DFT results

cobalt(II) hexafluoroantimonate (#2) by r²SCAN+rVV10 → unit cell volume (Z = 1) 191.3 Å³
MgTeO4 (P2/c) by r2SCAN → unit cell volume 132.1 Å³, number of formula units Z 2
In3CuO (#127) by PBEsol → cell volume 190.2 Å³, number of atoms in the cell 10
BiSb3STe2Se3 (#8) by PBE+D3(BJ) → cell volume 569.2 Å³, number of atoms in the cell 20
calcium phosphide (#164) by PBEsol → unit cell volume (Z = 1) 126.4 Å³
Y3MnGa12 (#123) by r2SCAN → volume of the unit cell (Z = 1) 292.8 Å³
FeCoPI (Pmm2) by rev-vdW-DF2 → volume of the conventional unit cell 73.97 Å³, number of formula units Z 1
Cu2Co3Ni3 (P4mm) by PBE → volume of the unit cell (Z = 1) 89.71 Å³